We ran hybrid DFT (HSE06) on tetragonal LiZn2AlSe4 (I-4) and found that its cell volume is 367.5 Å³ and its number of formula units Z is 2.
When tetragonal Zr4CoNi5Sn4 (P-42m) is calculated with DFT (PBEsol), the cell volume (Z = 1) is 233.5 Å³ and the volume per atom is 16.68 Å³.
We ran r2SCAN+rVV10 on hexagonal Mo3Te2Se4 (P-6m2) and found that its cell volume is 205.9 Å³ and its number of atoms in the cell is 9.
We ran DFT (r2SCAN) on monoclinic LiAg3Te2 (C2/m) and found that its volume of the conventional unit cell is 588.5 Å³ and its number of atoms in the cell is 24.
We ran DFT (r2SCAN) on VCr5 (Cmmm) and found that its unit cell volume (12 atoms) is 155.3 Å³ and its volume per atom is 12.94 Å³.
We ran r2SCAN+D3(BJ) on monoclinic Sb2AsTeS (C2/m) and found that its unit-cell volume is 553.1 Å³ and its number of formula units Z is 4.
We ran DFT (r2SCAN) on hexagonal NbCr2C2 (P6_3/mmc) and found that its cell volume is 112.2 Å³ and its number of formula units Z is 2.
When trigonal Sr7YAl16Si16O64 (P-3) is calculated with DFT (r2SCAN), the conventional cell volume (104 atoms) is 1413 Å³.